Simulation summary

| Formula | Symmetry | Method | Result |
|---|---|---|---|
| Ra$_{2}$ThO$_{4}$ | Pbam | DFT (r2SCAN) | average Bader volume of Ra 28.1 Å^3; average Bader volume of Th 19.2 Å^3; average Bader volume of O 17.0 Å^3 |
| β-Cu$_{5}$O$_{2}$(SeO$_{3}$)$_{2}$Cl$_{2}$ | - | hybrid DFT (HSE06) | largest unsigned sphere-projected magnetic moment among copper sites 0.73 μB; largest unsigned sphere-projected magnetic moment among oxygen sites 0.18 μB |